Calculated properties

Ge3SiO8 in Immm by HSEsol → cell volume V 209.0 Å³, number of atoms in the cell 24